Crystal	Method	Largest clamped Pockels coefficient r [pm/V]	Largest clamped n³r [pm/V]	Clamped n³r over the permittivity along the field in the best direction [pm/V]
chalcopyrite AlCuTe2	at 0 K, r²SCAN+rVV10	2.50	62.8	6.25